Calculated properties

* WCrGe2Si2 (space group Amm2): GGA-PBE unit-cell volume 166.3 Å³, number of atoms in the cell 12, volume per atom 13.86 Å³
* Sr4SnAt4 (space group C2/m): r2SCAN+rVV10 unit-cell volume 793.6 Å³, number of atoms in the cell 18
* PdGaAl (space group F-43m): HISS unit-cell volume 204.8 Å³, number of formula units Z 4
* MgP4 (space group P21/c): r²SCAN unit-cell volume 197.3 Å³, number of atoms in the cell 10
* CsDyCdSe3 (space group Cmcm): SCAN unit-cell volume 757.2 Å³, number of formula units Z 4, volume per atom 31.55 Å³
* K2NaBi (space group Fm-3m): r2SCAN+rVV10 unit-cell volume (16 atoms) 591.7 Å³
* Cu3Au-type Pt3Sn: LDA unit-cell volume (Z = 1) 63.04 Å³, volume per atom 15.76 Å³
* rubidium germanium chloride (RbGeCl3) (space group Cmcm): GGA-PBEsol unit-cell volume 532.1 Å³, number of atoms in the cell 20
* AgMo6Se8 (space group R-3): r2SCAN+rVV10 unit-cell volume (hexagonal axes) 917.6 Å³, number of atoms in the cell 45
* CsNaH2I4 (space group I422): LDA unit-cell volume (16 atoms) 531.0 Å³
* AgBiP2S6 (space group P-1): HSE (remark: it relaxed far from the starting structure) unit-cell volume (Z = 2) 488.2 Å³
* Al7InGa2P10 (space group Pm): GGA-PBE unit-cell volume 427.5 Å³, number of formula units Z 1
* Ce2Rh3Bi5 (space group Cmc2_1): r²SCAN unit-cell volume (40 atoms) 976.4 Å³
* NaFe5Ta4O18 (space group Cm): PBE+U unit-cell volume 628.3 Å³, number of atoms in the cell 56
* Al2Cu (space group P-3m1): EAM (force field) (remark: doubtful: it relaxed to a cell whose proportions differ from the given one's by over 8%) unit-cell volume 45.47 Å³, number of atoms in the cell 3
* Rb3TaO8 (space group I-42m): r²SCAN unit-cell volume 402.5 Å³, number of formula units Z 2